We ran r2SCAN+rVV10 with HSE06 band edges on tetragonal SnO2(100) with a hexagonal AlN(10-10) overlayer and found that its valence band discontinuity ΔEv (positive if higher in AlN) is 0.51 eV and its conduction band discontinuity ΔEc (positive if higher in AlN) is 3.30 eV.
We ran r2SCAN+rVV10 with HSE06 band edges on rhombohedral RbLuSe2(10-14) with a trigonal Te(10-10) overlayer and found that its valence band discontinuity ΔEv (positive if higher in Te) is 0.56 eV and its conduction band discontinuity ΔEc (positive if higher in Te) is -1.68 eV.
When tetragonal BaCu2O2(100) with a cubic BeTe(110) overlayer is calculated with r2SCAN+rVV10 with HSE06 band edges, the valence band discontinuity ΔEv (positive if higher in BeTe) is -0.670 eV and the conduction band discontinuity ΔEc (positive if higher in BeTe) is -0.870 eV.
We ran r2SCAN+rVV10 with HSE06 band edges on orthorhombic RuP2(101) with a tetragonal AlGaAs2(001) [zincblende (100)] overlayer and found that its valence band discontinuity ΔEv (positive if higher in AlGaAs2) is -0.38 eV and its conduction band discontinuity ΔEc (positive if higher in AlGaAs2) is 0.32 eV.